## Sr2GeO4 (P2_1/c)
an estimate of Ce³⁺'s light (r2SCAN+U ΔSCF and a learned potential's force constants) results
estimated Stokes shift for trivalent cerium: 0.53 eV
estimated FWHM of each of the two Ce³⁺ emission bands at 300 K: 286 meV